Computed values

Calculations on Hf$_5$Si$_3$ (hafnium silicide) [P6$_3$/mcm] with r2SCAN yield a r2SCAN work of adhesion to Cu(111) of 2.99 J/m².